First-principles data

Pb3SnSeTe3 (space group P4/mmm) (+1% biaxial strain in the (001) plane) was studied in HSE06 hybrid DFT, where its calculated E$_{g}$^dir equals 0.242 eV.